Simulation summary

formula, symmetry, theory, result
sodalite-type Ca4Al6O13, -, r2SCAN, magnitude of the Al quadrupole coupling constant 0.980 MHz; Al NQR frequency ν_NQR (highest line) 0.294 MHz
Ba2MnPd3Sb4, "P-4m2, tetragonal", r2SCAN+rVV10, magnitude of the Mn quadrupole coupling constant 5.54 MHz; Mn NQR frequency ν_NQR (highest line) 1.66 MHz
ordered Sr3In0.5Ga0.5, "I4/mmm, tetragonal", r2SCAN, magnitude of the Ga quadrupole coupling constant 9.14 MHz; Ga NQR frequency ν_NQR (highest line) 4.57 MHz
C10H15NO2S, "P21, monoclinic", r2SCAN+rVV10, magnitude of the S quadrupole coupling constant 5.60 MHz; S NQR frequency ν_NQR (highest line) 2.87 MHz
BiOF, "P21/c, monoclinic", r2SCAN, magnitude of the O quadrupole coupling constant 3.93 MHz; O NQR frequency ν_NQR (highest line) 1.18 MHz; electric field gradient (EFG) V_zz at fluorine nuclei -2.94 ×10²¹ V/m²; quadrupole asymmetry parameter for fluorine 0.86
Ti4TaMo, "C2/m, monoclinic", r2SCAN, magnitude of the Mo quadrupole coupling constant 3.27 MHz; Mo NQR frequency ν_NQR (highest line) 0.917 MHz
K5LiBi2, P63/mmc, r2SCAN+rVV10, magnitude of the Bi quadrupole coupling constant 36.1 MHz; Bi NQR frequency ν_NQR (highest line) 6.02 MHz
CaMgF4, "C2/c, monoclinic", r2SCAN, magnitude of the Mg quadrupole coupling constant 4.68 MHz; Mg NQR frequency ν_NQR (highest line) 1.30 MHz
KIn4I5, "I4/m, tetragonal", r2SCAN+rVV10, magnitude of the In quadrupole coupling constant 10.1 MHz; In NQR frequency ν_NQR (highest line) 1.67 MHz
ilmenite NiTiO3, -, r2SCAN+U, magnitude of the Ti quadrupole coupling constant 18.4 MHz; Ti NQR frequency ν_NQR (highest line) 3.95 MHz; electric field gradient (EFG) V_zz at oxygen nuclei -3.14 ×10²¹ V/m²; quadrupole asymmetry parameter for oxygen 0.64; magnitude of the O quadrupole coupling constant 1.94 MHz; O NQR frequency ν_NQR (highest line) 0.546 MHz
BaBiSe3, "C2/m, monoclinic", r2SCAN+rVV10, magnitude of the Bi quadrupole coupling constant 358 MHz; Bi NQR frequency ν_NQR (highest line) 59.6 MHz
Ba2Ag3Zn4Al, P-4m2, r2SCAN, magnitude of the Al quadrupole coupling constant 3.86 MHz; Al NQR frequency ν_NQR (highest line) 1.16 MHz